r2SCAN gives Ti2NbB2 in P4/mbm a unit cell volume (Z = 2) of 120.4 Å³. LDA gives Ta in Im-3m a unit cell volume (2 atoms) of 34.38 Å³. mBEEF predicts that La4Al2O in I4/mmm has a unit cell volume (14 atoms) of 400.8 Å³. SevenNet-l3i5 (machine-learned potential) predicts that Pd4AgHg2 in Immm has a unit cell volume of 242.2 Å³ and a number of atoms in the cell of 14.